Q: What does r²SCAN+rVV10 give for orthorhombic CuLa2RbSe4 (space group Cmcm)?
A: The average Bader charge of Rb is 0.81 e, the average Bader charge of La is 1.82 e, the average Bader charge of Cu is 0.34 e and the average Bader charge of Se is -1.20 e.

Task: estimate the r²SCAN+rVV10 result for tetragonal WNa2S4 (space group I-42m).
Answer: average Bader charge of Na 0.88 e, average Bader charge of W 1.83 e and average Bader charge of S -0.90 e

Task: estimate the r2SCAN result for cubic AlCuNiMn (space group F-43m).
Answer: average Bader charge of Mn 0.57 e, average Bader charge of Ni -1.25 e, average Bader charge of Cu -0.93 e and average Bader charge of Al 1.61 e

Q: What does r2SCAN give for tetragonal Pt2SrP2 (space group P4/nmm)?
A: The average Bader charge of Sr is 1.42 e, the average Bader charge of Pt is -0.55 e and the average Bader charge of P is -0.17 e.

Task: estimate the r2SCAN result for orthorhombic Co3Sc2Ge5 (space group Cmc2_1).
Answer: average Bader charge of Sc 1.55 e, average Bader charge of Co -0.54 e and average Bader charge of Ge -0.30 e

Q: What does r2SCAN give for tetragonal MnNi2Si (space group P4/mmm)?
A: The average Bader charge of Ni is -0.36 e, the average Bader charge of Mn is 0.70 e and the average Bader charge of Si is 0.02 e.

Task: estimate the r²SCAN+U result for orthorhombic KCo3FeP3O12 (space group Pnnm).
Answer: average Bader charge of K 0.89 e, average Bader charge of Co 1.47 e, average Bader charge of Fe 1.55 e, average Bader charge of P 3.87 e and average Bader charge of O -1.54 e

Q: What does r2SCAN give for tetragonal Zn5RhNi2Mg2 (space group P4/mbm)?
A: The average Bader charge of Mg is 1.58 e, the average Bader charge of Ni is -0.89 e, the average Bader charge of Rh is -0.78 e and the average Bader charge of Zn is -0.12 e.

Q: What does r2SCAN give for Co3Ir (space group Pmm2)?
A: The average Bader charge of Co is 0.22 e and the average Bader charge of Ir is -0.67 e.

Task: estimate the r²SCAN+rVV10 result for triclinic C26H30Cl2F2N4O2Pd (space group P-1).
Answer: average Bader charge of N -1.26 e, average Bader charge of H 0.08 e, average Bader charge of Pd 0.71 e, average Bader charge of C 0.27 e, average Bader charge of O -1.21 e and average Bader charge of Cl -0.56 e

Q: What does r2SCAN give for orthorhombic CaSrSi2 (space group Amm2)?
A: The average Bader charge of Sr is 1.28 e, the average Bader charge of Ca is 1.34 e and the average Bader charge of Si is -1.31 e.

Q: What does r2SCAN give for orthorhombic Al3Cu2NiTi2Sc (space group Amm2)?
A: The average Bader charge of Sc is 1.54 e, the average Bader charge of Ti is 1.33 e, the average Bader charge of Ni is -3.24 e, the average Bader charge of Cu is -2.29 e and the average Bader charge of Al is 1.20 e.

Task: estimate the r2SCAN result for Ba2Mg5Sn3 (space group Ibam).
Answer: average Bader charge of Ba 1.22 e, average Bader charge of Mg 0.95 e and average Bader charge of Sn -2.40 e

Q: What does r2SCAN give for orthorhombic In2Cu (space group Fddd)?
A: The average Bader charge of Cu is -0.33 e and the average Bader charge of In is 0.16 e.

Q: What does r2SCAN give for hexagonal Zr4AlC2Bi (space group P-6m2)?
A: The average Bader charge of Zr is 1.57 e, the average Bader charge of Al is -0.96 e, the average Bader charge of C is -2.22 e and the average Bader charge of Bi is -0.90 e.

Q: What does r²SCAN+rVV10 give for monoclinic Zr2GaTe4 (space group C2/m)?
A: The average Bader charge of Ga is 0.46 e, the average Bader charge of Zr is 1.70 e and the average Bader charge of Te is -0.96 e.

Task: estimate the r2SCAN result for Sc5Ge2Bi2 (space group Cmce).
Answer: average Bader charge of Sc 1.48 e, average Bader charge of Ge -2.05 e and average Bader charge of Bi -1.65 e

Q: What does r2SCAN give for rhombohedral Y8Ge3SeS4 (space group R-3m)?
A: The average Bader charge of Y is 1.77 e, the average Bader charge of Ge is -2.09 e, the average Bader charge of Se is -1.53 e and the average Bader charge of S is -1.58 e.

Task: estimate the r²SCAN+U result for Mn3O2F4 (space group P-1).
Answer: average Bader charge of Mn 1.83 e, average Bader charge of O -1.16 e and average Bader charge of F -0.79 e